Within r²SCAN+D3(BJ), trigonal Zr2SSeTe2 (space group P3m1, trigonal) (+1.6% strain applied along the [11-20] axis) is found to have an a-axis length of 3.759 Å, a lattice constant c of 13.32 Å, a ρ_calc of 5.527 g/cc, a nearest-neighbor distance averaged over all atoms of 2.772 Å, a minimum first-shell distance around S of 2.616 Å and a maximum first-shell S–neighbour separation r_max of 2.622 Å.
orthorhombic YNiCu (space group Pmma, orthorhombic) was studied in r²SCAN, where its a-axis length equals 4.023 Å, its lattice parameter b equals 3.702 Å, its lattice constant c equals 7.121 Å, its ρ_calc equals 6.612 g/cc, its nearest-neighbor distance averaged over all atoms equals 2.524 Å and its minimum first-shell distance around Y equals 2.904 Å.